DFT results

We ran PET-MAD-S 1.6 (machine-learned potential) on PbBaFr2F6 (R3, No. 146) and found that its Debye temperature (elastic) is 128.6 K. We ran r²SCAN on GaLi2 (Cmcm, No. 63) and found that its ρλ product along the least favorable axis is 22.9 ×10⁻¹⁶ Ω m². When MnNb2 (I4/mcm, No. 140) is calculated with r²SCAN, the bulk modulus K is 161 GPa. We ran PBEsol on W5Nb3 (Pmm2, No. 25) and found that its wavenumber of the lowest-lying optical phonon at the Brillouin zone centre (negative if imaginary) is 101.3 cm-1, its electron-phonon coupling constant λ is 0.683 and its 300 K electron mean free path is 2.898 nm. We ran r²SCAN+SOC on Ir9CrV2 (P4/mmm, No. 123) and found that its spin magnetization is 0.12 T. We ran r²SCAN on Mg3P2 (0001) (P-3m1, No. 164) and found that its surface energy γ is 0.8 J/m². When CoZnCa4Si4O14 (P-4, No. 81) is calculated with HSE06, the calculated band-gap energy is 4.4 eV. We ran HSE06 on Zn3Ag2SiO6 (P31m, No. 157) and found that its average volume per atom is 13 Å³ per atom. When YNiAl (P-62m) is calculated with r²SCAN, the ΔH_f is -0.6 eV atom⁻¹. When ordered Al0.25Ga0.75SBr (Cm, No. 8) is calculated with PET-OMAD-S+D3(BJ) (machine-learned potential) (remark: without LO-TO splitting), the top zone-centre optical mode is 451 cm-1. When PdCaCl6 (P-31c, No. 163) is calculated with r²SCAN+rVV10, the mean Ca Bader volume is 13.1 Å3, the mean Pd Bader volume is 12.7 Å3 and the mean Cl Bader volume is 30.1 Å3. When n-type conduction in BaTe2F10 (C2/c, No. 15) is calculated with HSE06+SOC, the Seebeck coefficient at 300 K and a carrier concentration of 1e+18 cm⁻³ is -599 uV/K, the Seebeck coefficient at 300 K and a carrier concentration of 1e+19 cm⁻³ is -402 uV/K, the Seebeck coefficient at 300 K and a carrier concentration of 1e+20 cm⁻³ is -210 uV/K and the Seebeck coefficient at 300 K and a carrier concentration of 1e+21 cm⁻³ is -51 uV/K. We ran r²SCAN+rVV10 on C12H19Ga (P-1, No. 2) and found that its second-order elastic constant C24 is 0.5 GPa, its second-order elastic constant C25 is 0.3 GPa, its second-order elastic constant C26 is 0.3 GPa, its second-order elastic constant C34 is -0.1 GPa, its second-order elastic constant C35 is -2.1 GPa and its second-order elastic constant C36 is -0.9 GPa. When Ru2CaSiP (I4mm, No. 107) is calculated with r²SCAN, the perceptual lightness L* is 74, the colour parameter a* is -4, the b* value is 7 and the C*_ab is 8. We ran HISS on the (101) surface of RbCo2Se2 (I4/mmm) (3.7 Å film) and found that its highest spin moment of any atom is 2.092 μ_B. When crystalline Zr3Tc on amorphous Al2O3 with 4.5 O/nm² between them is calculated with r²SCAN with HSE06 band edges (remark: a learned potential made the glass; doubtful), the Schottky barrier Φ_p is 5.141 eV. We ran r²SCAN on In5Ti2 (310) (P4/mbm, No. 127) (outermost layer In, subsurface Ti) and found that its surface energy γ is 1.1 J/m². We ran r²SCAN+rVV10 on ZrAg2Rb2Se2S2 (C2, No. 5) and found that its energy above the ground-state hull is 33 meV/atom, its cohesive energy per atom is 3.99 eV atom⁻¹ and its ρ_calc is 4.59 g/cm³. When TlKSeO4 (Cmcm, No. 63) is calculated with r²SCAN, the electron DOS mass m_de is 3.0 m_0, the electron effective density of states (Nc) at 300 K is 1.3e+20 cm⁻³, the energy difference between the first and second conduction bands is 0.00 eV, the m_h is 0.98 m_0, the density-of-states mass m_d* for holes is 2.7 m_0 and the valence-band effective DOS at 300 K is 1.1e+20 cm⁻³. When Pt6RhMg (P4/mmm, No. 123) is calculated with r²SCAN, the ρλ product along the least favorable axis is 7.59 ×10⁻¹⁶ Ω m² and the transport spin polarization P_t is 12 %. When Zn2AuPtMg2Sc2 (P-4m2, No. 115) is calculated with r²SCAN, the Im ε_inter at ħω = 0.5 eV is 40, the Im ε_inter at ħω = 0.75 eV is 69, the Im ε_inter at ħω = 1 eV is 34, the Im ε_inter at ħω = 1.25 eV is 20, the Im ε_inter at ħω = 1.5 eV is 11 and the Im ε_inter at ħω = 2 eV is 6.7. When WMo3Te4Se4 (P3m1) is calculated with r²SCAN+rVV10, the mean W Bader volume is 14.9 Å3, the mean Mo Bader volume is 15.2 Å3, the mean Te Bader volume is 28.8 Å3 and the mean Se Bader volume is 25.2 Å3. We ran r²SCAN on Fe3Si (I4/mmm, No. 139) and found that its magnetization M is 1.9 μB/atom. When Fe3Si (D0_3, Fm-3m) is measured, the saturation moment per atom is 1.27 μB (6.5 K, bulk, prepared at 800 C). When rhombohedral Bi is calculated with HSE06+SOC, the intrinsic conductivity normalised by the relaxation time τ at 300 K is 5.5 ×10¹⁸ per Ω m s, the intrinsic conductivity normalised by the relaxation time τ at 600 K is 10 ×10¹⁸ per Ω m s and the intrinsic conductivity normalised by the relaxation time τ at 900 K is 19 ×10¹⁸ per Ω m s. We ran r²SCAN on In3P2As (P-3m1, No. 164) (uniaxial strain ε = -0.5% along [0001]) and found that its average volume per atom is 21 Å³ per atom. We ran r²SCAN+rVV10 on La0.77Lu0.23O1.206N0.196 glass (remark: a learned potential made the glass) and found that its minimum thermal conductivity at 300 K (Cahill-Pohl model) is 0.66 W/mK, its κ_min (Cahill-Pohl, high-T limit) is 0.71 W/mK, its v_L is 4.32 km s⁻¹ and its transverse speed of sound is 2.11 km s⁻¹. When Sc3Au5 (P4/mmm) is calculated with r²SCAN, the calculated band-gap energy is 0.0 eV. We ran HSE06 on Ga2BAs3 (Cc, No. 9) and found that its calculated band-gap energy is 1.6 eV. We ran HSE06+SOC on n-type conduction in PdLi2F6 (P42/mnm, No. 136) and found that its Seebeck coefficient at 600 K and a carrier concentration of 1e+18 cm⁻³ is -832 uV/K, its Seebeck coefficient at 600 K and a carrier concentration of 1e+19 cm⁻³ is -633 uV/K, its Seebeck coefficient at 600 K and a carrier concentration of 1e+20 cm⁻³ is -435 uV/K and its Seebeck coefficient at 600 K and a carrier concentration of 1e+21 cm⁻³ is -233 uV/K. We ran r²SCAN on SnCsF3 (Pnma, No. 62) and found that its modulus of rigidity is 8.8 GPa, its Young's modulus is 22.5 GPa, its Poisson's ratio (μ) is 0.28, its ρ_calc is 4.58 g/cm³, its B is 13.7 GPa and its universal anisotropy factor A_U is 2.0. When MgB2S4 (I4/m, No. 87) is calculated with HSE06, the ΔH_f is -0.7 eV atom⁻¹. We ran HSE06+SOC on n-type conduction in Ti2La2SiO9 (C2/m, No. 12) and found that its Seebeck coefficient at 600 K and a carrier concentration of 1e+18 cm⁻³ is -714 uV/K, its Seebeck coefficient at 600 K and a carrier concentration of 1e+19 cm⁻³ is -515 uV/K, its Seebeck coefficient at 600 K and a carrier concentration of 1e+20 cm⁻³ is -315 uV/K and its Seebeck coefficient at 600 K and a carrier concentration of 1e+21 cm⁻³ is -104 uV/K.